Q: What does r2SCAN give for Au4PtMg5 (P4/mmm)?
A: The energy above the convex hull is 6 meV per atom, the atomization energy per atom is 3.46 eV/atom, the N(EF) is 0.27 per eV per atom, the Sommerfeld parameter γ from the bare DOS at EF is 6.4 mJ/(mol K²), the crystal density is 10.74 g cm⁻³ and the spin-orbit-corrected formation energy per atom is -0.664 eV/atom.

Q: What does r2SCAN give for CuCa2 (C2/m)?
A: The energy above the convex hull is 0.0 meV per atom, the atomization energy per atom is 2.77 eV/atom, the N(EF) is 0.75 per eV per atom, the Sommerfeld parameter γ from the bare DOS at EF is 5.31 mJ/(mol K²) and the crystal density is 2.61 g cm⁻³.

Q: What does r2SCAN give for La2Cu4Ge3As (P4mm)?
A: The energy above the convex hull is 32 meV per atom, the atomization energy per atom is 4.43 eV/atom, the N(EF) is 0.15 per eV per atom, the Sommerfeld parameter γ from the bare DOS at EF is 3.4 mJ/(mol K²) and the crystal density is 7.55 g cm⁻³.

Q: What does r2SCAN give for CoBi3 with Al on 10 of 24 Bi sites (remark: it fails the test of stability)?
A: The volume change on formation from the elements is 5.62 %, the formation enthalpy is 0.1156 eV/atom and the E(compound) − E(competing phases) is 0.4020 eV/atom.

Q: What does r2SCAN give for Mg9Sc2La (R-3m)?
A: The energy above the convex hull is 50 meV per atom, the atomization energy per atom is 2.31 eV/atom, the N(EF) is 0.81 per eV per atom, the Sommerfeld parameter γ from the bare DOS at EF is 22.8 mJ/(mol K²) and the crystal density is 2.50 g cm⁻³.

Task: estimate the r2SCAN result for GaPdCe (Pnma).
Answer: energy above the convex hull 0.0 meV per atom, atomization energy per atom 4.50 eV/atom, N(EF) 0.66 per eV per atom, Sommerfeld parameter γ from the bare DOS at EF 4.65 mJ/(mol K²) and crystal density 8.36 g cm⁻³

Task: estimate the PBEsol+DMFT result for cobalt(II) telluride (CoTe) (I-4m2).
Answer: coefficient of the T-linear term in the electronic heat capacity 12.310 mJ/(mol K²)

Task: estimate the PBEsol+DMFT result for GaAlCo6 (P4/mmm) (biaxially strained by +1.5% in the (110) plane).
Answer: coefficient of the T-linear term in the electronic heat capacity 101.20 mJ/(mol K²)